DFT results

At the r²SCAN level, BaMg5Zn2 (Immm) shows a ΔH_f of -0.13 eV atom⁻¹.
At the LDA level, NiAsS4 (C2/m) shows a ΔH_f of -0.29 eV atom⁻¹.
At the r²SCAN level, PtRhGd (Imma) shows a ΔH_f of -0.96 eV atom⁻¹.
According to r2SCAN+U+rVV10, MnPoI6 (P-31m) has a ΔH_f of -0.43 eV atom⁻¹.
At the r2SCAN+rVV10 level, NdTiTe3 (Pnma) shows a ΔH_f of -1.23 eV atom⁻¹.
At the r²SCAN level, Rh2TiGa (I4/mmm) shows a ΔH_f of -0.95 eV atom⁻¹.
At the r²SCAN level, HgNa2Se2 (I4/mmm) shows a ΔH_f of -0.87 eV atom⁻¹.
At the r2SCAN+rVV10 level, CuInSe2 (copper indium selenide) (P2/m) shows a ΔH_f of -0.44 eV atom⁻¹. In the lab, CuInSe2 (I-42d) shows a formation enthalpy of -200 kJ/mol.
According to LDA, ReB3 (rhenium triboride) (R-3m) has a ΔH_f of -0.10 eV atom⁻¹.
According to r²SCAN, Bi3Sn4Mg2As (Cm) has a ΔH_f of 0.02 eV atom⁻¹.
At the r2SCAN+rVV10 level, InSnBSe5 (P3) shows a ΔH_f of -0.39 eV atom⁻¹.
According to MACE-MPA-0 (machine-learned potential), Ni5Pt (P4/mmm) has a ΔH_f of 0.00 eV atom⁻¹.
According to r2SCAN+rVV10, GeOsS (P21/c) has a ΔH_f of -0.25 eV atom⁻¹.
According to r2SCAN+rVV10, VPd2Se3 (P21/m) has a ΔH_f of -0.45 eV atom⁻¹.
According to r²SCAN, W3B5 (R32) has a ΔH_f of -0.28 eV atom⁻¹.
According to r²SCAN, SnRhAuSe3 (Cmcm) has a ΔH_f of -0.35 eV atom⁻¹.